- In4GaAsP4 in R3m: PET-OMat-S (machine-learned potential) cell volume V (hexagonal axes) 778.3 Å³, number of formula units Z 3
- As1 Ca2 Mg1 P1 in Cmc21, orthorhombic: PBEsol cell volume V 477.6 Å³, number of formula units Z 4, volume per atom 23.88 Å³
- C26H16S2 in P2/c: r2SCAN+D3(BJ) cell volume 896.8 Å³, number of formula units Z 2
- Co5 Ni4 Pt1 in P3m1, trigonal: PBEsol unit cell volume 110.6 Å³, number of atoms in the cell 10
- Sn5SSe4 in R-3m: PBEsol conventional cell volume (hexagonal axes) 770.9 Å³, number of formula units Z 3
- Li1 Na1 S4 V2 in P-3m1, trigonal: MACE-MPA-0 (machine-learned potential) unit-cell volume 128.1 Å³, number of formula units Z 1
- CaMgSn2 in P4/mmm: optB88-vdW volume of the unit cell 104.0 Å³, number of atoms in the cell 4, volume per atom 26.00 Å³
- L12 FePt3: r2SCAN0 unit cell volume 58.36 Å³, number of formula units Z 1
- Cs2Ca2HfTa2O10 in P21/c: r2SCAN unit cell volume 510.0 Å³, number of atoms in the cell 34, volume per atom 15.00 Å³
- Ag1 Hf1 in P4/nmm, tetragonal: r2SCAN volume of the unit cell 76.88 Å³, number of atoms in the cell 4
- Au5 Zn1 in P-62m, hexagonal: LDA conventional cell volume 98.09 Å³, number of formula units Z 1
- In4SiSb2Te in I-42m: r2SCAN+rVV10 volume of the conventional unit cell (Z = 2) 529.9 Å³, volume per atom 33.12 Å³
- Ga3 Hf2 in Fdd2, orthorhombic: r2SCAN conventional cell volume 694.8 Å³, number of atoms in the cell 40
- Al1 Ru2 Si1 in P4/mmm, tetragonal: PBEsol unit cell volume 50.62 Å³, number of formula units Z 1
- Hg2 Mn1 S2 Se2 Zn1 in Cm, monoclinic: PET-OMat-S (machine-learned potential) (remark: not the ground state) unit cell volume (Z = 2) 408.4 Å³
- Al1 As1 In1 Sb1 in Pmm2, orthorhombic: MACE-MPA-0 (machine-learned potential) unit-cell volume (4 atoms) 117.7 Å³, volume per atom 29.44 Å³
- Al1 Cl4 Cs1 in Pnma, orthorhombic: r2SCAN+rVV10 unit cell volume (24 atoms) 747.0 Å³
- Cd8SeTe7 in Fmm2: PBEsol volume of the unit cell 2146 Å³, number of formula units Z 4
- FeS in Fm-3m: PBE+D2 (remark: not the ground state) unit-cell volume (Z = 4) 111.7 Å³, volume per atom 13.96 Å³
- beta-CsCl: r2SCAN cell volume V (8 atoms) 343.7 Å³
- Al1 La1 Zn1 in P4/nmm, tetragonal: HSE06 unit-cell volume 144.3 Å³, number of formula units Z 2
- O4 Pb3 in Pbam, orthorhombic: HSE06 unit cell volume 244.6 Å³, number of formula units Z 2, volume per atom 17.47 Å³
- CsCl-type TlBr in Pm-3m: PBEsol unit cell volume 59.92 Å³, number of atoms in the cell 2
- fergusonite YNbO4 in C2/c, monoclinic: MACE-MPA-0+D3(BJ) (machine-learned potential) unit cell volume (Z = 4) 302.2 Å³